{"compound": "AuAsO4", "space_group": "C2/c", "method": "DFT-PBEsol", "remark": "doubtful: it relaxed to a cell whose proportions differ from the given one's by over 8%", "minimum optical phonon frequency ω_min at the Γ point (imaginary modes negative) [cm⁻¹]": 79.01, "α_V/3 (300 K) [×10⁻⁶ K⁻¹]": 3.695, "average Grüneisen parameter at 300 K": 0.117, "heat capacity at 300 K under constant pressure [J/(mol K)]": 109.14, "entropy S at T = 298.15 K [J/(mol K)]": 127.74}
{"compound": "HfZrMn4", "space_group": "F-43m", "method": "PBEsol+DMFT", "electronic heat capacity coefficient [mJ/(mol K²)]": 52.842}